Simulation summary

compound & symmetry & method & result \\
\hline
Ni(O$_2$)$_2$(SO$_4$)$_2$ & P$\bar{1}$ & r²SCAN+rVV10 & plasma frequency 0.26 eV; rms Fermi velocity 0.29 ×10⁵ m/s; resistivity times mean free path 238 ×10⁻¹⁶ Ω m²; lowest plasma frequency 0.03 eV; highest plasma frequency 0.42 eV; resistivity times mean free path along best axis 96.3 ×10⁻¹⁶ Ω m² \\
Co$_7$Ga & Fm$\bar{3}$m & r2SCAN & plasma frequency 4.44 eV; rms Fermi velocity 3.28 ×10⁵ m/s; resistivity times mean free path 12.6 ×10⁻¹⁶ Ω m²; spin polarisation of current 67 % \\
Sc$_2$Ru$_3$Si$_5$ & Ibam & r2SCAN & plasma frequency 1.51 eV; rms Fermi velocity 3.33 ×10⁵ m/s; resistivity times mean free path 76.4 ×10⁻¹⁶ Ω m²; lowest plasma frequency 0.85 eV; highest plasma frequency 1.98 eV; resistivity times mean free path along best axis 46.3 ×10⁻¹⁶ Ω m² \\
Ca$_6$Ag$_3$Ge$_5$ & Cm & r2SCAN & plasma frequency 2.23 eV; rms Fermi velocity 3.26 ×10⁵ m/s; resistivity times mean free path 38.8 ×10⁻¹⁶ Ω m²; lowest plasma frequency 0.72 eV; highest plasma frequency 3.30 eV; resistivity times mean free path along best axis 18.4 ×10⁻¹⁶ Ω m² \\
La$_7$Sn$_3$N$_2$ & Cmmm & r2SCAN & plasma frequency 2.66 eV; rms Fermi velocity 3.66 ×10⁵ m/s; resistivity times mean free path 26.3 ×10⁻¹⁶ Ω m²; lowest plasma frequency 2.20 eV; highest plasma frequency 2.93 eV; resistivity times mean free path along best axis 22.4 ×10⁻¹⁶ Ω m² \\
TiAuB & Cmcm & r2SCAN & plasma frequency 4.28 eV; rms Fermi velocity 4.87 ×10⁵ m/s; resistivity times mean free path 14.3 ×10⁻¹⁶ Ω m²; lowest plasma frequency 2.39 eV; highest plasma frequency 5.51 eV; resistivity times mean free path along best axis 8.12 ×10⁻¹⁶ Ω m² \\
ScSe$_2$S & Cmcm & r²SCAN+rVV10 & plasma frequency 7.33 eV; rms Fermi velocity 17.2 ×10⁵ m/s; resistivity times mean free path 15.7 ×10⁻¹⁶ Ω m²; lowest plasma frequency 0.38 eV; highest plasma frequency 9.01 eV; resistivity times mean free path along best axis 10.4 ×10⁻¹⁶ Ω m² \\
Zr$_8$C$_3$N$_4$ & C2/m & r2SCAN & plasma frequency 3.58 eV; rms Fermi velocity 6.08 ×10⁵ m/s; resistivity times mean free path 24.2 ×10⁻¹⁶ Ω m²; lowest plasma frequency 3.42 eV; highest plasma frequency 3.76 eV; resistivity times mean free path along best axis 21.3 ×10⁻¹⁶ Ω m² \\
Rh3Sn & I4/mmm & r2SCAN & plasma frequency 3.68 eV; rms Fermi velocity 3.07 ×10⁵ m/s; resistivity times mean free path 13.7 ×10⁻¹⁶ Ω m²; lowest plasma frequency 3.43 eV; highest plasma frequency 3.80 eV; resistivity times mean free path along best axis 12.1 ×10⁻¹⁶ Ω m² \\
LaY$_2$As$_2$ & P4/mbm & r²SCAN+rVV10 & plasma frequency 1.27 eV; rms Fermi velocity 2.11 ×10⁵ m/s; resistivity times mean free path 71.1 ×10⁻¹⁶ Ω m²; lowest plasma frequency 0.95 eV; highest plasma frequency 1.74 eV; resistivity times mean free path along best axis 40.1 ×10⁻¹⁶ Ω m² \\
Ni$_7$Pd$_2$As$_2$ & P$\bar{1}$ & r2SCAN & plasma frequency 2.53 eV; rms Fermi velocity 2.10 ×10⁵ m/s; resistivity times mean free path 17.5 ×10⁻¹⁶ Ω m²; lowest plasma frequency 2.02 eV; highest plasma frequency 2.83 eV; resistivity times mean free path along best axis 14.0 ×10⁻¹⁶ Ω m² \\
Fe$_{12}$NiGe$_3$ & Pm$\bar{3}$m & r2SCAN & plasma frequency 4.78 eV; rms Fermi velocity 4.02 ×10⁵ m/s; resistivity times mean free path 12.0 ×10⁻¹⁶ Ω m²; spin polarisation of current 83 % \\